Simulation summary

When 1L WSSe (S side down) on a Ni(100) electrode is calculated with r2SCAN+rVV10, the unrelaxed work of adhesion is 1.52 J m⁻², the interfacial separation d_int is 2.01 Å, the WF of the contact is 5.05 eV and the sheet-induced vacuum level shift is -1.06 eV.
We ran r2SCAN+rVV10 on 1L PtTe2 on a HfN(100) electrode (remark: the sheet didn't stay whole) and found that its unrelaxed work of adhesion is 1.563 J m⁻², its interfacial separation d_int is 2.904 Å, its WF of the contact is 2.309 eV and its sheet-induced vacuum level shift is 2.203 eV.
When monolayer BiOBr on HfN(100) is calculated with r2SCAN+rVV10, the unrelaxed work of adhesion is 1.002 J m⁻², the interfacial separation d_int is 2.874 Å, the WF of the contact is 2.303 eV and the sheet-induced vacuum level shift is 1.699 eV.
When 1L HfS2 on a NiSi2(111) electrode is calculated with r2SCAN+rVV10, the unrelaxed work of adhesion is 0.375 J m⁻², the interfacial separation d_int is 2.86 Å, the WF of the contact is 4.64 eV and the sheet-induced vacuum level shift is 0.548 eV.
When 1L ZrSe3 on a Pt(100) electrode is calculated with r2SCAN+rVV10 (remark: the sheet didn't stay whole), the unrelaxed work of adhesion is 2.09 J m⁻², the interfacial separation d_int is 2.26 Å, the WF of the contact is 5.81 eV and the sheet-induced vacuum level shift is -0.902 eV.
We ran r2SCAN+rVV10 on 1L SnO on a W(111) electrode (remark: the sheet didn't stay whole) and found that its unrelaxed work of adhesion is 2.520 J m⁻², its interfacial separation d_int is 2.027 Å and its WF of the contact is 4.209 eV.
When 1L PdSe2 on a VTe2 electrode is calculated with r2SCAN+rVV10, the unrelaxed work of adhesion is 0.282 J m⁻², the interfacial separation d_int is 3.353 Å, the WF of the contact is 4.825 eV and the sheet-induced vacuum level shift is 0.069 eV.
We ran r2SCAN+rVV10 on 1L arsenene on a Td-MoTe2 electrode and found that its unrelaxed work of adhesion is 0.273 J m⁻², its interfacial separation d_int is 3.223 Å, its WF of the contact is 4.831 eV and its sheet-induced vacuum level shift is -0.024 eV.
When 1L arsenene on an IrTe2 electrode is calculated with r2SCAN+rVV10, the unrelaxed work of adhesion is 0.384 J m⁻², the interfacial separation d_int is 3.092 Å, the WF of the contact is 5.138 eV and the sheet-induced vacuum level shift is -0.614 eV.
When monolayer WSe2 on Re(0001) is calculated with r2SCAN+rVV10, the unrelaxed work of adhesion is 1.146 J m⁻², the interfacial separation d_int is 2.583 Å, the WF of the contact is 5.077 eV and the sheet-induced vacuum level shift is -0.924 eV.
When 1L HfS2 on a TaSe2 electrode is calculated with r2SCAN+rVV10, the unrelaxed work of adhesion is 0.253 J m⁻², the interfacial separation d_int is 3.359 Å, the WF of the contact is 5.617 eV and the sheet-induced vacuum level shift is -0.002 eV.
When monolayer PtTe2 on Cu(111) is calculated with r2SCAN+rVV10, the unrelaxed work of adhesion is 1.322 J m⁻², the interfacial separation d_int is 2.377 Å, the WF of the contact is 4.761 eV and the sheet-induced vacuum level shift is -0.181 eV.
When 1L Bi2Se3 on an AuIn2(111) electrode is calculated with r2SCAN+rVV10, the unrelaxed work of adhesion is 0.521 J m⁻², the interfacial separation d_int is 2.577 Å, the WF of the contact is 4.212 eV and the sheet-induced vacuum level shift is 0.383 eV.
We ran r2SCAN+rVV10 on 1L ZrS2 on a Mo(110) electrode (remark: the sheet didn't stay whole) and found that its unrelaxed work of adhesion is 2.49 J m⁻², its interfacial separation d_int is 2.07 Å, its WF of the contact is 4.67 eV and its sheet-induced vacuum level shift is 0.466 eV.